Calculated properties

monoclinic Ca3GdSb3 (calcium gadolinium antimonide) [Cc]; r²SCAN+rVV10; energy above the convex hull: 0.0 meV atom⁻¹; atomisation energy per atom: 4.04 eV/atom; mass density: 5.15 g/cm³; ΔHf (incl. SOC): -1.282 eV/atom
orthorhombic Al3BP3Sb [Pmm2]; DFT (LDA); average volume per atom: 19.4 Å³/atom
tetragonal BaBe2N2 (barium beryllium nitride) [I4/mcm]; DFT (r2SCAN); rms vibrational amplitude of barium along a single axis at T = 298 K: 0.082 Å; rms vibrational amplitude of beryllium along a single axis at T = 298 K: 0.076 Å; rms vibrational amplitude of nitrogen along a single axis at T = 298 K: 0.088 Å
tetragonal BaMnSbF [P4/nmm]; DFT (r2SCAN); average spin moment per Mn atom including induced moments: 4.64 μ_B
hexagonal YNiBi intermetallic [P6_3mc]; hybrid DFT (HSE06); calculated bandgap energy: 0.00 eV
quartz (SiO2) [P3_221], As replacing Si adjacent to a Si monovacancy (As_{Si}–V_{Si}); hybrid DFT (HSE06) (remark: As_Si–v_Si(+1) may not be converged; shallow levels aren't counted); highest stable charge state: 1 e
CsCuHgSiS4 [I212121]; HSEsol; calculated smallest direct gap: 3.29 eV; mass density: 4.03 g/cm³; formation energy ΔEcp relative to the most competing phases: 43 meV atom⁻¹
tetragonal NiSi (nickel silicide) [P4/nmm]; DFT (PBEsol); formation energy: -0.55 eV/atom; vs expt.: NiSi (Pnma): formation enthalpy -89.9 kJ/mol (298 K)